First-principles data

Compound & Space group & Case & Functional & Remark & Result \\
\hline
AuPd2W & P4/mmm, no. 123 & - & DFT-r2SCAN & - & average Bader charge of W 0.80 e; average Bader charge of Pd -0.31 e; average Bader charge of Au -0.17 e \\
C18H14N4O2S & P-1, no. 2 & - & r2SCAN+rVV10 & - & average Bader charge of C 0.18 e; average Bader charge of H 0.07 e; average Bader charge of O -0.51 e; average Bader charge of N -0.88 e; average Bader charge of S 0.27 e \\
Ba2SrIn2 & P-3m1 & - & r2SCAN+D4 & - & theoretical electronic band gap 0.00 eV \\
orthorhombic tantalum(V) nitride & - & - & DFT-r2SCAN & - & binding energy per atom relative to free atoms (SOC included) 7.08 eV/atom \\
YInP2O8 & I-4m2, no. 119 & temperature: 600 K & DFT-r2SCAN & - & wavenumber below which vibrational modes carry 50% of the heat current 84 1/cm; wavenumber below which vibrational modes carry 90% of the heat current 268 1/cm \\
Ru3ScBa4O12 & R-3m, no. 166 & - & DFT-r2SCAN & - & formation energy relative to the convex hull 0.0 meV/atom; crystal binding energy relative to isolated atoms 5.67 eV/atom; ρ_calc 6.50 g/cm3 \\
amorphous Ge20Sb11Te35.9Se33.1 & - & - & r2SCAN+D3 & a learned potential made the glass & formation energy per atom (ΔEf) -0.073 eV/atom \\
glassy GeZrOx (Ge:Zr = 70:30) & - & - & r2SCAN+rVV10 & a learned potential made the glass; this method failed its lab check; its conductivities tend to be low & Allen–Feldman κ at 100 K 0.388 W/(m·K); Allen–Feldman κ at 150 K 0.513 W/(m·K); Allen–Feldman κ at 200 K 0.594 W/(m·K); Allen–Feldman κ at 250 K 0.652 W/(m·K); Allen–Feldman κ at 400 K 0.748 W/(m·K); Allen–Feldman κ at 500 K 0.780 W/(m·K) \\
CrVO4-type indium phosphate & - & vacancy on the In sublattice (V_{In}) & r2SCAN with HSE06 band edges & further charges may be stable & (2-/3-) charge transition level above the VBM 2.96 eV; (2-/3-) charge transition level below the CBM 1.50 eV \\
Li4Na2AsSb & Pmm2, no. 25 & - & PET-MAD-S 1.6 (machine-learned potential) & without LO-TO splitting & maximum zone-center phonon frequency (no LO-TO splitting) 432 1/cm \\
TiZr2O6 & Pc, no. 7 & - & DFT-r2SCAN & - & net spin moment 0.00 μB per atom \\
C4H14CoN2O6P2 & C2/c, no. 15 & - & r2SCAN+rVV10 & - & formation energy relative to the convex hull 126 meV/atom; crystal binding energy relative to isolated atoms 4.30 eV/atom; ρ_calc 1.92 g/cm3 \\
single-layer ZrSe3 on a Pd (111) electrode & - & - & r2SCAN+rVV10 & the sheet didn't stay whole & unrelaxed work of separation W_sep 1.78 J/m2; monolayer–substrate separation 2.24 angstrom; work function Φ of the contact 5.36 eV; vacuum level change (sheet-covered minus bare surface) -0.370 eV \\
Ag5La4Ca & P4/mmm, no. 123 & - & DFT-PBEsol & without LO-TO splitting & maximum zone-center phonon frequency (no LO-TO splitting) 167 1/cm \\
RhAuO2 & P63/mmc, no. 194 & temperature: 300 K & DFT-r2SCAN & - & wavenumber below which vibrational modes carry 50% of the heat current 111 1/cm; wavenumber below which vibrational modes carry 90% of the heat current 233 1/cm \\
BeCdTe2 & Pmc21, no. 26 & (0 1 0) face, Cd-terminated, with Te beneath, from the bulk band edges & DFT-HSE06 & - & surface electron affinity χ 3.00 eV \\
Sn2Ag3Si3P6 & I-43m, no. 217 & - & DFT-r2SCAN & - & average frequency weighted by the Ag partial VDOS 87 1/cm; average frequency weighted by the Sn partial VDOS 116 1/cm; average frequency weighted by the Si partial VDOS 347 1/cm; average frequency weighted by the P partial VDOS 295 1/cm \\
Ti5Sc3N8 & R-3m, no. 166 & - & DFT-r2SCAN & metallic, and in good metals electrons carry most of the heat & electron thermal conductivity ke at room temperature (WF law) 32 W/(m·K); bulk-to-shear modulus ratio 1.36; speed of sound (longitudinal) 10.2 km/s; transverse speed of sound 6.23 km/s; mean sound velocity vm 6.89 km/s; Debye temperature (ΘD) 949 K; κ_min 2.7 W/(m·K) \\
melilite-type CoBa2Ge2O7 & - & (1 0 0) face, O-terminated, with Ba beneath, from the bulk band edges & DFT-HSE06 & - & valence band maximum below the vacuum level 6.10 eV \\
Li4PtRuO6 & C2 & - & DFT-r2SCAN & - & energy separation to the next valence band of the same spin 0.56 eV \\
AlWTi2 & P4/mmm, no. 123 & (1 1 0) face, slab thickness = 9.1 Å & optB88-vdW & - & vacuum work function 4.82 eV \\
Bi3S4 & R-3m & +1.6% biaxial strain in the (0001) plane, other dimensions held & rVV10 & - & theoretical electronic band gap 0.00 eV \\
Pt3Pd4Hf & Immm, no. 71 & - & DFT-r2SCAN & metallic, and in good metals electrons carry most of the heat & bulk-to-shear modulus ratio 2.65; speed of sound (longitudinal) 4.45 km/s; transverse speed of sound 2.23 km/s; mean sound velocity vm 2.50 km/s; Debye temperature (ΘD) 299 K; κ_min 0.80 W/(m·K) \\
Ba2Y(CO3)2F3 & Pbcn & - & DFT-r2SCAN & - & ω_max 1588 1/cm; highest Γ-point LO phonon wavenumber 1588 1/cm; centroid of the phonon DOS 442 1/cm; Debye temperature from the first moment of the phonon density of states 848 K; largest phonon band gap 315 1/cm; ZPVE 82.2 meV/atom \\
GaNi2V & P21/m, no. 11 & - & DFT-r2SCAN & - & ρ_calc 8.319 g/cm3; average nearest-neighbor distance ⟨dNN⟩ 2.456 angstrom; cell length a 5.228 angstrom; lattice parameter b 3.534 angstrom; lattice parameter c 5.567 angstrom; angle β between the conventional lattice vectors a and c 112.5 deg \\
PdV2Te6 & C2/m & - & r2SCAN+rVV10 & - & ρ × λ (worst axis) 136 ×10⁻¹⁶ Ω m² \\
Pd5IrTi6 & Immm, no. 71 & - & DFT-r2SCAN & - & plasma energy ħω_p 3.93 eV; √⟨v_F²⟩ 3.47 ×10⁵ m/s; product of resistivity and mean free path 11.9 ×10⁻¹⁶ Ω m²; minimum unscreened plasma frequency 3.76 eV; largest principal value of ωp 4.06 eV; ρλ product along the best axis 10.7 ×10⁻¹⁶ Ω m² \\
Fe2RuIrSr2Si4 & C222, no. 21 & - & DFT-r2SCAN & doubtful & formation enthalpy -0.54 eV/atom \\
C20H11NO2 & C2/c & - & r2SCAN+rVV10 & - & electron effective mass along b 3.5 m0; effective mass mn* for electrons 8° away from [101] 5.1 m0; electron effective mass along [10−1] 12 m0 \\
SrAu3Zn2 & Cmcm & - & DFT-r2SCAN & - & electric field gradient Vzz at Sr 3.81 ×10²¹ V/m²; quadrupole asymmetry parameter for strontium 0.26; Sr quadrupolar coupling magnitude 28.1 MHz; maximum strontium nuclear quadrupole resonance (NQR) frequency 4.65 MHz; electric field gradient Vzz at Zn -2.68 ×10²¹ V/m²; quadrupole asymmetry parameter for zinc 0.14 \\
Ag2BaP2 & I4/mmm, no. 139 & - & SOGGA & - & near-Fermi-level density of states (DOS, window half-width ≈ 0.2 eV) 0.322 states/eV per atom \\
VYLiO4 & Cmcm, no. 63 & - & DFT-r2SCAN & - & atomic volume 12.6 Å³/atom \\